Calculated properties

Calculations on Cu$_4$SrSi (Cmmm) with r2SCAN meta-GGA yield an electrical resistivity of a square nanowire 8 nm wide at 300 K (r2SCAN, with any SOC correction) of 18.9 μΩ-cm, an electron transport relaxation time τ$_{tr}$ at 300 K (Drude model, r2SCAN, incl. any SOC correction) of 9.6 fs, a r2SCAN Ziman electron-phonon resistivity at 77 K, SOC-corrected where applicable of 2.33 μΩ-cm, an unscreened plasma frequency ω$_p$ from the r²SCAN functional of 5.87 eV, a phonon-limited TCR at 300 K (r2SCAN, including any SOC correction) of 0.363 % per K and a maximum-to-minimum directional resistivity ratio from r2SCAN with any spin-orbit coupling correction of 2.02.

With r2SCAN+rVV10, we obtain for C$_2$H$_5$Cd$_2$N$_5$O$_8$S$_2$ (P$\bar{1}$) a calculated minimum direct energy gap of 3.29 eV.

With HSE06 hybrid DFT, we obtain for a praseodymium vacancy defect in praseodymium indate perovskite (remark: 4f levels left out) a (−1/−3) defect level above the top of the valence band of 1.39 eV and a (−1/−3) defect level below the bottom of the conduction band of 2.82 eV.

With r2SCAN+rVV10, we obtain for KCs$_2$Br$_3$ (P$\bar{3}$m1) an average partial charge on cesium by Bader partitioning of 0.83 e, an average partial charge on potassium by Bader partitioning of 0.85 e and an average partial charge on bromine by Bader partitioning of -0.84 e.

With r2SCAN + SOC, we obtain for holes in LuN (Fm-3m) (remark: The undoped crystal's own electrons and holes change the coefficient by 10 μV/K or more up to 10¹⁹ per cm³ at 300 K, up to 10²⁰ at 600 K and up to 10²⁰ at 900 K, and the second set's often at heavier doping and lower temperature too. Those values, of which some even have their sign reversed, hang on the gap, and on giving electrons and holes the same relaxation time. r2SCAN usually makes a gap too narrow) a maximum power factor divided by relaxation time at 300 K of 9.8 ×10¹⁰ W/(m K² s), a maximum power factor divided by relaxation time at 600 K of 27 ×10¹⁰ W/(m K² s) and a maximum power factor divided by relaxation time at 900 K of 54 ×10¹⁰ W/(m K² s).

With r2SCAN meta-GGA, we obtain for AlGa$_2$AgSc$_4$ (R$\bar{3}$m) an average QTAIM atomic volume of Sc of 12.3 Å3, an average QTAIM atomic volume of Ag of 25.9 Å3, an average QTAIM atomic volume of Ga of 26.1 Å3 and an average QTAIM atomic volume of Al of 26.4 Å3.

Calculations on iridium(IV) fluoride (Fdd2) with HSE06 hybrid DFT yield a smallest eigenvalue of the electron effective-mass tensor of 3.2 m₀, a m$_e$* (heaviest direction) of 6.1 m₀, an electron DOS mass m$_{de}$ of 2.3 m₀, an effective density of states in the conduction band at 300 K of 8.7e+19 cm^-3, a hole mass of 15 m₀ and a hole effective mass along the lightest direction of 9.4 m₀.

Calculations on In4SeS3 (Pm) with HSE06 hybrid DFT yield a calculated band gap of 1.67 eV.

With r2SCAN meta-GGA, we obtain for dicobalt phosphide (Pm) an unscreened plasma frequency of 0.62 eV, a Fermi velocity v$_F$ (rms) of 0.97 ×10⁵ m/s, a ρ$_{0λ}$ product of 143 ×10⁻¹⁶ Ω m², an ω$_p$,min of 0.54 eV, a ħω_p (max) of 0.75 eV and an electrical resistivity times electron mean free path (ρ·λ) for transport along the best axis of 103 ×10⁻¹⁶ Ω m².

With r2SCAN meta-GGA, we obtain for YPd3Ag2 (Cmmm) a N(E$_F$) of 0.27 per eV per atom.

With r2SCAN+U, we obtain for VAs$_2$O$_7$ (P2$_1$) (600 K) a 100 × F$_{cubic}$/F$_{harmonic}$ at classical thermal displacements of 21, a 100 × τ$_{4ph}$⁻¹/τ$_{total}$⁻¹ for heat-carrying modes of 29 and a percentage of lattice thermal conductivity from wave-like tunnelling of 42.

With r2SCAN meta-GGA, we obtain for Nb$_5$Os$_3$K$_8$O$_{24}$ (I4/mmm) a rigidity modulus of 125 GPa and a Young's modulus of 312 GPa.

Calculations on electrons in NaMgBO3 (C2/c) with HSE06 + SOC yield a thermoelectric power (TEP) at 900 K with doping of 1e+18 per cubic centimetre of -541 uV/K, a thermoelectric power (TEP) at 900 K with doping of 1e+19 per cubic centimetre of -345 uV/K and a thermoelectric power (TEP) at 900 K with doping of 1e+20 per cubic centimetre of -161 uV/K.

Calculations on Rh$_2$La$_3$Si$_3$ (Cmcm) with r2SCAN meta-GGA yield a nearest-neighbour Rh–Si distance of 2.38 Å and a nearest-neighbour La–Si distance of 2.97 Å.

With r2SCAN+rVV10, we obtain for PrH$_2$ (110) (Fm$\bar{3}$m) deposited on HfS$_2$ (0001) (P$\bar{3}$m1) a d$_{min}$ (film–substrate) of 2.82 Å and a dipole-induced potential shift at the interface of -3.35 eV.

Calculations on the (10-11) surface of RbLi6NbO6 (R-3m) with r2SCAN meta-GGA yield a valence band maximum below the vacuum level of 3.62 eV.

With r2SCAN+rVV10 with HSE06 band edges, we obtain for the Sc$_2$S$_3$ (001) (Fddd)/MgO (100) (Fm$\bar{3}$m) heterointerface a valence band offset ΔE$_v$ (positive if lower in the substrate) of 1.86 eV and a conduction band offset ΔE$_c$ (positive if lower in the substrate) of -2.90 eV.

Calculations on Mo$_3$WTe$_4$S$_4$ (P$\bar{6}$m2) (300 K) with r2SCAN+rVV10 yield a median phonon group velocity (heat-carrying modes, κ$_{max}$ direction) of 2.3 km s⁻¹ and a median relaxation time of heat-carrying phonons along the highest-κ direction of 45 ps.

With r2SCAN meta-GGA, we obtain for YPtCuSn2 (I-4m2) a spectral extent of optical hyperbolicity of 0.00 eV and an absorptive part ε$_2$ of the interband dielectric function averaged from 800 to 2500 nm of 20.

With r2SCAN meta-GGA, we obtain for Na2HgIn3 (Pmm2) a spectral extent of optical hyperbolicity of 0.00 eV and an absorptive part ε$_2$ of the interband dielectric function averaged from 800 to 2500 nm of 21.

Calculations on Zr$_6$C$_5$N (C2/m) with r2SCAN meta-GGA yield a B$_0$ of 237 GPa.

Calculations on C$_8$H$_6$Br$_4$ (P$\bar{1}$) with r2SCAN+rVV10 yield a rigidity modulus of 5.4 GPa, a Young's modulus of 14.0 GPa, a ν of 0.30, a mass density of 2.74 g cm⁻³, a bulk modulus of 11.5 GPa and an elastic anisotropy index Aᵁ of 1.6.

Calculations on HfBa$_2$S$_4$ (Pnma) with r2SCAN+rVV10 yield a ΔE$_{hull}$ of 102 meV/atom, a cohesion energy of 5.51 eV per atom, a mass density of 4.72 g cm⁻³ and a spin-orbit-corrected formation energy per atom of -2.159 eV per atom.

Calculations on the (10$\bar{1}$) surface of Bi$_4$SrO$_8$ (P$\bar{1}$) with r2SCAN meta-GGA yield a surface energy of 0.10 J m⁻².